First-principles data

Sr2Ca3Sb4 [P21/c] was studied in r²SCAN+rVV10, where its field gradient Vzz (Sr) equals 4.63 ×10²¹ V/m², its field gradient's asymmetry (Sr) equals 0.96, its quadrupole coupling size (Sr) equals 34.1 MHz and its highest NQR line (Sr) equals 5.24 MHz.
Rb4La3YS8 [R-3m] (at 300 K) was studied in r²SCAN+rVV10, where its lattice thermal conductivity equals 2.8 W/(m K), its isotopically pure lattice thermal conductivity equals 2.8 W/(m K), its lattice thermal conductivity in 100 nm grains equals 1.9 W/(m K), its lattice thermal diffusivity equals 2.1 mm²/s, its isochoric heat capacity equals 1.33 MJ/(m³ K) and its heat capacity weighted anharmonic linewidth percent of frequency equals 2.0.